{"compound": "Cu4PdNiSn2", "space_group": "Pmm2", "method": "MACE-MPA-0 (machine-learned potential)", "cell volume (Z = 1) [Å³]": 115.6}